Computed values

crystal  symmetry  functional  cohesive energy per atom [eV atom⁻¹]
Pb2VO2(SeO3)2Cl  P21  r2SCAN+rVV10  4.42